Simulation summary

NaGdFe2Ti4O12 (P4_2mc) by a learned potential, harmonic, on a structure that the potential relaxed and DFT didn't => ratio of the lowest phonon gap's upper edge to its lower (1 if there is no gap) by a learned potential 1, zero-point energy by a learned potential 65.8 meV per atom, vibrational entropy at 298 K by a learned potential 376 J/(mol K)
SrRh2(SeO3)4 (P2/m) by DFT-r2SCAN => vibrational entropy (50 K) 30 J/(mol K), vibrational entropy (100 K) 104 J/(mol K), vibrational entropy (200 K) 258 J/(mol K), vibrational entropy (298 K) 386 J/(mol K), vibrational entropy (600 K) 665 J/(mol K), vibrational entropy (1000 K) 895 J/(mol K)